Computed values

Q: What does HSE06 with r2SCAN's spin-orbit shift give for a vertical In2Se3-oct/BiI3 heterostructure of monolayers?
A: The calculated bandgap of the bottom layer is 2.16 eV and the calculated bandgap of the top layer is 1.50 eV.

Q: What does HSE06 with r2SCAN's spin-orbit shift give for a vertical BiTeI/BiClTe heterostructure of monolayers?
A: The calculated bandgap of the bottom layer is 1.54 eV and the calculated bandgap of the top layer is 1.17 eV.

Task: estimate the HSE06 with r2SCAN's spin-orbit shift result for BN on SnSe.
Answer: calculated bandgap of the bottom layer 1.51 eV and calculated bandgap of the top layer 5.65 eV

Q: What does HSE06 with r2SCAN's spin-orbit shift give for a vertical BiI3/HfNBr heterostructure of monolayers?
A: The calculated bandgap of the bottom layer is 2.97 eV and the calculated bandgap of the top layer is 2.16 eV.